Computed values

* Sr3Ga3SbSi2O14 (P321): DFT-r2SCAN isochoric heat capacity CV at T = 50 K 76 J/(mol K), isochoric heat capacity CV at T = 100 K 186 J/(mol K), isochoric heat capacity CV at T = 200 K 329 J/(mol K), isochoric heat capacity CV at T = 298 K 414 J/(mol K), isochoric heat capacity CV at T = 600 K 518 J/(mol K), isochoric heat capacity CV at T = 1000 K 552 J/(mol K)
* NiAs-type BaO (P6₃/mmc, #194), input structure in space group P63/mmc: DFT-PBEsol frequency of the lowest Γ-point optical mode (negative values denote imaginary frequencies) 81.85 1/cm, αV/3 (300 K) 15.60 10⁻⁶/K, in-plane (⊥ c) coefficient of linear thermal expansion at 300 K 16.09 10⁻⁶/K, c-axis coefficient of thermal expansion (CTE) at 300 K 14.63 10⁻⁶/K, thermodynamic Grüneisen parameter γth at 300 K 1.838, molar heat capacity at constant pressure and 300 K 47.64 J/(mol K); vs experimental value: BaO (Fm-3m): Grüneisen parameter = 1.56, heat capacity = 47.8 J/(mol K) (298 K); BaO (NaCl type, Fm-3m): linear thermal expansion coefficient = 12.8 10⁻⁶/K (mean coefficient on heating, labelled alpha-1000); BaO (cubic, Fm-3m): linear thermal expansion coefficient = 17.8 10⁻⁶/K